Calculated properties

We ran r2SCAN on LiCuFe₂Te₄ (lithium copper iron telluride) (I4̄2m) and found that its density is 5.22 g/cm³, its energy above competing phases is 81 meV/atom and its cohesive energy is 3.24 eV/atom.

We ran r2SCAN+U+rVV10 on iron fluoride (FeF$_{4}$) (P4$_{2}$/mnm) and found that its largest atomic moment is 3.18 μB, its magnetisation is 0.00 T and its lead of parallel spins over the best other order is -111 meV per magnetic atom.

When lithium copper antimonide (Li$_{2}$CuSb) (P6$_{3}$/mmc) is calculated with optB88-vdW, the formation energy is -0.4 eV per atom.

We ran PBEsol on ordered Si$_{0.5}$Ge$_{0.25}$Sn$_{0.25}$ (Fmm2) ([010] axis strained by -1.5%, remaining dimensions unchanged) and found that its energy relative to the unstrained cell is 1.707 meV/atom and its uniaxial stress, positive in tension is -1.380 GPa.

When Mn2VSn (Fm-3m) is calculated with r2SCAN, the largest atomic moment is 3.71 μB, the magnetisation is 0.91 T and the size of the spin polarisation at Fermi level is 81 %.

When GaBNP (P3m1) ((0001) biaxial strain, ε = -3%) is calculated with PBEsol, the volume is 11 Å³ per atom.

When a sheet of SiV2MoO10 (P-4) (2 layers) is calculated with PBE+D3(BJ), the cleavage energy is 0.5 J/m².

When calcium platinum titanium oxide (Ca$_{2}$PtTiO$_{6}$) (P2$_{1}$/c) is calculated with HSE06, the calculated least direct gap is 2.39 eV and the calculated band gap with spin-orbit coupling is 2.30 eV.

We ran PBEsol on the (11$\bar{2}$0) surface plane of CuGa$_{2}$SiN$_{4}$ (P$\bar{6}$m2) (6.4 Å thick) and found that its work function is 5.3 eV.

When SrMg(SO4)2 (C2/m) is calculated with PBE, the density is 3.07 g/cm³, the energy above competing phases is -1 meV/atom and the cohesive energy is 4.92 eV/atom.

When Ta2MoN3 (P-62m) is calculated with MACE-MPA-0 (machine-learned potential), the volume is 11 Å³ per atom.

When calcium iron hydride (Ca$_{2}$FeH$_{6}$) (Fm$\bar{3}$m) is calculated with r2SCAN, the density is 2.77 g/cm³, the energy above competing phases is -157 meV/atom and the cohesive energy is 3.14 eV/atom.

We ran PBE on intermetallic Mo$_{3}$Au (Fm$\bar{3}$m) (remark: doubtful: the cell and its end members may not have kept one structure) and found that its energy of mixing from Mo and Au in the Im-3m structure is 424.8 meV/atom.

We ran PBE on the (0001) surface plane of intermetallic Ba$_{2}$Ir (P$\bar{3}$m1) and found that its surface energy is 0.1 J/m².

We ran r2SCAN on nickel silicide (NiSi$_{4}$) (P3m1) (spin-paired calculation) and found that its volume is 16 Å³ per atom.

When alpha-WC (at 5 GPa) is calculated with r2SCAN (remark: without LO-TO splitting), the highest zone-center phonon frequency is 631 cm⁻¹.

When LaZnGeH (P3m1) is calculated with r2SCAN, the calculated band gap is 0.5 eV.

When KCoF4 (C2/c) is calculated with r2SCAN+U, the volume is 14 Å³ per atom.

When intermetallic AgMo$_{3}$ (P4/mmm) is calculated with PET-OMAD-S (machine-learned potential), the lowest optical phonon at the zone centre (negative if imaginary) is 144.8 cm⁻¹.

When YLi$_{2}$B$_{2}$C (I4/mmm) is calculated with PBEsol, the lowest optical phonon at the zone centre (negative if imaginary) is 152.5 cm⁻¹, the resistivity from phonons at 300 K (in the basal plane) is 27.86 μΩ cm, the resistivity from phonons at 300 K (along c) is 63.95 μΩ cm, the electron-phonon coupling constant λ is 0.518 and the electrons' mean free path at 300 K is 5.513 nm.

When niobium ruthenium silicide (NbRuSi$_{2}$) (I$\bar{4}$m2) is calculated with PBEsol, the formation energy is -0.3 eV per atom.

We ran PBE on ZrTaAsS (P3m1) and found that its net magnetic moment is 0.0 μB per atom.

We ran r2SCAN, with a core hole on strontium silver oxide (Sr$_{2}$AgO$_{3}$) (Immm) (element: O) and found that its mean O 1s binding energy with a core hole is 528.53 eV and its range of the O 1s binding energies over the sites is 0.40 eV.

When GeBrF (P212121) is calculated with r2SCAN+rVV10, the highest vibration at Γ, without the longitudinal shift is 457 cm⁻¹.